LiNO3 (R-3c): calculated and measured properties

Heat capacity at 300 K: calculated: PET-OMAD, quasi-harmonic to first order, at constant pressure (on a structure that the potential relaxed and DFT didn't), by a learned potential 84 J/(K mol LiNO3) | expt.: 83.3 J/(mol K) (heat capacity, 298 K); 80.12 J/(mol K) (heat capacity, 298.15 K)